Simulation summary

Task: estimate the r2SCAN result for Sr2Mg2Cu (space group C2/c).
Answer: mean Bader charge (Sr) 1.17 e, mean Bader charge (Mg) 0.10 e and mean Bader charge (Cu) -2.54 e

Q: What does HSE06 give for VGaO4 (space group I-4)?
A: The calculated least direct gap is 5.27 eV and the calculated band gap with spin-orbit coupling is 5.01 eV.

Task: estimate the HSE06 result for a random alloy of Gd2Si0.375Ge0.625O5 (space group P21/c).
Answer: calculated band gap 5.91 eV

Task: estimate the r²SCAN+U result for Mn2O(SO4) (space group I41/amd).
Answer: density 3.73 g/cm³ and energy above competing phases 57 meV/atom

Q: What does r2SCAN give for Mg3CaCs4F12 (space group R-3m)?
A: The vibrational free energy (50 K) is 42 meV/atom, the vibrational free energy (100 K) is 39 meV/atom, the vibrational free energy (200 K) is 23 meV/atom, the vibrational free energy (298 K) is -3 meV/atom, the vibrational free energy (600 K) is -122 meV/atom and the vibrational free energy (1000 K) is -337 meV/atom.

Task: estimate the r2SCAN result for ZrHfN (space group P3m1).
Answer: shear modulus 82.9 GPa, Young's modulus 213 GPa, Poisson ratio 0.28, density 9.85 g/cm³, hydrostatic bulk modulus 163 GPa and universal anisotropy index 2.5

Task: estimate the r2SCAN result for Cr2Ti2HfN5 (space group R3m) (+2.4% biaxial strain in the (0001) plane).
Answer: volume 10.1 Å³/atom

Task: estimate the r²SCAN+rVV10 with HSE06 band edges result for the point defect Re(Mo) in MoWTe2Se2 (space group P-6m2) (in the growth that favours it most) (remark: further charges may be stable).
Answer: formation energy with Fermi level in mid gap 0.50 eV